First-principles data

YTiAg4 [Cmmm]
functional: PET-OMat-S (machine-learned potential)
bulk modulus: 83 GPa

monoclinic Cs₄GeSiS₆ [No. 8]
functional: r²SCAN+rVV10
bulk modulus: 19 GPa

triclinic C₇H₈ClCuN₃O₂ [No. 2]
functional: r²SCAN+rVV10
bulk modulus: 21 GPa

monoclinic Ca₂LaYAg₂Te₆ [No. 12]
functional: PBEsol
bulk modulus: 40 GPa

monoclinic Fr₂Li₃I₄Br [No. 12]
functional: PET-MAD-S 1.6+D3(BJ) (machine-learned potential)
bulk modulus: 15 GPa

orthorhombic CsCuO [No. 63]
functional: r²SCAN+U
bulk modulus: 24 GPa

triclinic BaAg(SeO₄)₂ [No. 2]
functional: r2SCAN
bulk modulus: 47 GPa

tetragonal La₂CuAg [No. 123]
functional: r2SCAN
bulk modulus: 53 GPa